r2SCAN+D4 run on Lu₂CBr₂ (space group #166) finished: volume of the conventional unit cell (hexagonal axes, 15 atoms) = 334.2 Å³
WC run on BaSrHfTiO₆ (space group #216) finished: volume of the conventional unit cell = 526.5 Å³, number of atoms in the cell = 40
r2SCAN+rVV10 run on Rb2KSbCl6 (space group Fm-3m) finished: volume of the conventional unit cell (40 atoms) = 1349 Å³
r2SCAN+rVV10 run on Be₃Sb₂P₄ (space group #11) finished: volume of the conventional unit cell (36 atoms) = 702.0 Å³, volume per atom = 19.50 Å³